compound, space group, method, volume of the unit cell [Å³], number of formula units Z, volume per atom [Å³]
La2CoTiO6, Fm-3m, DFT (PBEsol), 454.8, 4, 11.37